First-principles data

crystal, space group, theory, unit cell volume [Å³], number of atoms in the cell
tetragonal BaCdOS, I-4m2, r²SCAN, 352.3, 16